We ran DFT-HSE06 on Ca3SnTe4 in Cmmm, orthorhombic and found that its calculated minimum direct band gap is 2.33 eV, its bandgap calculated with spin–orbit coupling (SOC) is 2.19 eV and its calculated direct gap E_g,dir with spin-orbit coupling included is 2.22 eV.

When ScAlN2 in Pmc21 is calculated with Boltzmann equation in the hybrid HSE06, the κ_C/(κ_P + κ_C) at 300 K (phonon BTE, HSE06) is 0.32 %, the κ_L,max/κ_L,min at 300 K (HSE06, BTE) is 1.53, the lowest directional lattice thermal conductivity at 300 K from the Boltzmann transport equation with HSE06 is 40.25 W/(m·K), the mean frequency-normalised phonon linewidth at 300 K from HSE06 Boltzmann transport is 0.55 % and the average lattice thermal conductivity at 300 K (HSE06) is 53.45 W/(m·K).

When MnRh4Ge2 in R-3m, rhombohedral is calculated with DFT-r2SCAN, the maximum atomic magnetic moment μ_max is 3.75 Bohr magnetons, the μ_0M is 0.00 T, the absolute value of the spin polarization at E_F is 0.00 % and the magnetic energy difference ΔE = E_other − E_FM (lowest-energy other order) is -36 meV per magnetic atom.

When TaNiTe2 in Pmna, orthorhombic is calculated with r2SCAN+rVV10, the volume is 23 Å^3/atom.